DFT results

| formula | symmetry | method | result |
|---|---|---|---|
| SnMnMg | Pnma | r2SCAN meta-GGA | magnitude of the Mn quadrupole coupling constant 9.46 MHz; max. NQR freq. (Mn) 2.57 MHz; EFG tensor eigenvalue V_zz for Sn -7.28 ×10²¹ V/m²; Sn quadrupolar asymmetry parameter η_Q 0.91 |
| Ni10TaCa | Pmmm | r2SCAN meta-GGA | magnitude of the Ta quadrupole coupling constant 2418 MHz; max. NQR freq. (Ta) 516 MHz |
| Zn2CsHP2O8 | Cmce | r2SCAN meta-GGA | magnitude of the Zn quadrupole coupling constant 4.51 MHz; max. NQR freq. (Zn) 1.32 MHz; EFG tensor eigenvalue V_zz for H 0.42 ×10²¹ V/m²; H quadrupolar asymmetry parameter η_Q 0.61; magnitude of the H quadrupole coupling constant 0.029 MHz; max. NQR freq. (H) 0.026 MHz |
| Na4BaBi2 | R-3m | r2SCAN+rVV10 | magnitude of the Bi quadrupole coupling constant 68.6 MHz; max. NQR freq. (Bi) 11.4 MHz |
| Ga2Pd3Sr2 | C2/m | r2SCAN meta-GGA | magnitude of the Ga quadrupole coupling constant 25.7 MHz; max. NQR freq. (Ga) 12.9 MHz |
| K2TlSeS | P21/m | r2SCAN+rVV10 | magnitude of the S quadrupole coupling constant 18.2 MHz; max. NQR freq. (S) 9.10 MHz |
| BiSc4As2 | Cmcm | r2SCAN meta-GGA | magnitude of the As quadrupole coupling constant 15.7 MHz; max. NQR freq. (As) 7.91 MHz |
| HgSbI | C2/m | r2SCAN+rVV10 | magnitude of the I quadrupole coupling constant 355 MHz; max. NQR freq. (I) 107 MHz |